First-principles data

Task: estimate the HSE06 with spin–orbit coupling result for holes in Mg₃Se₂S (Cc).
Answer: (S²σ/τ)_max at T = 300 K 13 ×10¹⁰ W/(m K² s), (S²σ/τ)_max at T = 600 K 26 ×10¹⁰ W/(m K² s) and (S²σ/τ)_max at T = 900 K 33 ×10¹⁰ W/(m K² s)

Task: estimate the r2SCAN shifted to the HSE06 gap result for Ni₃GeS₄ (C2).
Answer: refractive index along the b axis at 589 nm 2.46, n(589 nm) at 5° from the a axis 1.94 and refractive index at 589 nm for light polarized nearly perpendicular to the ab plane 3.28

Q: What does r²SCAN give for the (331) surface of Fe2CoRu (Fm-3m)?
A: The surface formation energy is 2.79 J m⁻².

Q: What does r²SCAN give for Lu₂ZrO₅ (Cmcm)?
A: The electron effective mass is 0.51 mₑ.

Task: estimate the r2SCAN with HSE06 band edges result for Li on Ca's site in Ca2Hf7O16 (R-3) (remark: further charges may be stable).
Answer: unpaired electron count at charge +2 1, unpaired electron count at charge +1 0.00 and unpaired electron count at charge -1 0.00

Task: estimate the r2SCAN+rVV10 result for C14H11NO3 (P21).
Answer: C11 25.9 GPa, C12 4.3 GPa, C13 4.0 GPa, C22 15.2 GPa, C23 6.3 GPa and C33 14.8 GPa

Task: estimate the r2SCAN with HSE06 band edges result for a native nitrogen interstitial in Zr₃O₃N₂ (Cmcm) (remark: further charges may be stable).
Answer: full width at half maximum of the emission band at 300 K for electron capture at charge 0 0.67 eV

Q: What does r²SCAN give for LaTiRh₂Al (I4̄m2)?
A: The bulk elastic modulus is 117 GPa.

Task: estimate the optPBE-vdW result for VRhZn (P4/nmm).
Answer: cell volume per atom 13.9 Å3/atom

Q: What does HSE give for SnAs4Se7 (P-3m1) (-1.2% uniaxial strain along [11-20])?
A: The calculated band gap is 0.49 eV.

Task: estimate the r2SCAN+U result for LiCaUBr₆ (P3̄1c).
Answer: net magnetization 0.12 T

Q: What does r²SCAN give for KEuGe2O6 (C2/c)?
A: The net magnetization is 0.47 T.